Within r²SCAN+rVV10, CrTi2Te6 (space group P-3m1) is found to have a formation energy of -0.68 eV per atom.
zinc-blende CdTe (space group F-43m) was studied in r²SCAN-L, where its formation energy equals -0.54 eV per atom. In the lab, it shows a formation enthalpy of -102 kJ/mol (298 K).
AuSr$_8$N$_4$ (space group #166) was studied in r²SCAN+rVV10, where its formation energy equals -0.74 eV per atom.
AlNb$_3$C (space group #63) was studied in GGA-PBEsol, where its formation energy equals -0.48 eV per atom.
AlKSe$_2$ (space group #5) was studied in vdW-DF3-opt2, where its formation energy equals -1.10 eV per atom.
Within r2SCAN meta-GGA, MgNbVO6 (space group P42nm) is found to have a formation energy of -2.73 eV per atom.
ordered Zr$_{2.5}$Ti$_{0.5}$Pd$_2$ (space group #123) was studied in r2SCAN meta-GGA, where its formation energy equals -0.48 eV per atom.
Within r²SCAN+rVV10, OsPdS$_3$ (space group #2) is found to have a formation energy of -0.41 eV per atom.
ordered Na$_{0.5}$Li$_{0.5}$Sb (space group #14) was studied in r²SCAN+rVV10, where its formation energy equals -0.43 eV per atom.
Mo$_2$Nb$_4$Ta$_3$ (space group #12) was studied in r2SCAN meta-GGA, where its formation energy equals -0.06 eV per atom.
Ta3MgN (space group Cmcm) was studied in HSE06 hybrid DFT (remark: doubtful: it includes the strain energy of another functional's geometry), where its formation energy equals -0.45 eV per atom.
BiAgSr (space group #187) was studied in MS-PBEl, where its formation energy equals -0.61 eV per atom.
Within HSE06 hybrid DFT, ordered Mg$_{0.2}$Cd$_{0.8}$Te (space group #82) (remark: doubtful: it includes the strain energy of another functional's geometry) is found to have a formation energy of -0.68 eV per atom.
AlHf$_2$ (space group #63) was studied in PET-MAD-S 1.6 (machine-learned potential), where its formation energy equals -0.24 eV per atom.
Within rev-vdW-DF2, LiOH·H$_2$O (space group #12) is found to have a formation energy of -1.35 eV per atom. In the lab, LiOH·H2O (C2/m) shows a formation enthalpy of -788.3 kJ/mol for LiOH(H2O) (298 K).
Within r2SCAN meta-GGA, SrIr6Ge3Si (space group P-6m2) is found to have a formation energy of -0.56 eV per atom.